Cs3Ag2CdF9 (P-3m1) was studied in r²SCAN, where its splitting between the top valence band and the next same-spin band equals 0.08 eV.
Within r2SCAN+U, triclinic MgV₄O₁₀ (No. 2) is found to have a splitting between the top valence band and the next same-spin band of 0.08 eV.
tetragonal NaCuPS₄ (No. 140) was studied in r²SCAN, where its splitting between the top valence band and the next same-spin band equals 0.00 eV.
Within r2SCAN+U, triclinic MgV₂O₂F₆ (No. 1) is found to have a splitting between the top valence band and the next same-spin band of 0.30 eV and an absolute energy difference between the majority- and minority-spin VBMs of 2.01 eV.
Within r²SCAN, CsK2MnH6 (I4/mmm) is found to have a splitting between the top valence band and the next same-spin band of 0.00 eV.
Within r2SCAN+rVV10, monoclinic Rb₂CdPuSe₄ (No. 10) is found to have a splitting between the top valence band and the next same-spin band of 0.00 eV.
Within r2SCAN+U, monoclinic CrSbO₄ (No. 14) is found to have a splitting between the top valence band and the next same-spin band of 0.00 eV.
Within r²SCAN, Na2ScPuS4 (P2/m) is found to have a splitting between the top valence band and the next same-spin band of 0.16 eV.
trigonal CaPdNpO₆ (No. 163) was studied in r²SCAN, where its splitting between the top valence band and the next same-spin band equals 0.00 eV and its absolute energy difference between the majority- and minority-spin VBMs equals 0.22 eV.
Within r²SCAN, Mn2GeTe2F2 (P-4m2) is found to have a splitting between the top valence band and the next same-spin band of 0.27 eV.
triclinic Nd₅Co₂O₁₂ (No. 1) was studied in r2SCAN+U, where its splitting between the top valence band and the next same-spin band equals 0.09 eV.
orthorhombic BaFeN₂ (No. 64) was studied in r²SCAN, where its splitting between the top valence band and the next same-spin band equals 0.04 eV.
Within r2SCAN+rVV10, trigonal TlMgPuCl₆ (No. 163) is found to have a splitting between the top valence band and the next same-spin band of 0.00 eV and an absolute energy difference between the majority- and minority-spin VBMs of 1.50 eV.
tetragonal TlSrLaCuO₅ (No. 99) was studied in r²SCAN, where its splitting between the top valence band and the next same-spin band equals 0.83 eV.
AgCrSnSe2S2 (Imm2) was studied in r²SCAN, where its splitting between the top valence band and the next same-spin band equals 0.06 eV.
orthorhombic MnAsO₄ (No. 62) was studied in r2SCAN+U, where its splitting between the top valence band and the next same-spin band equals 0.00 eV.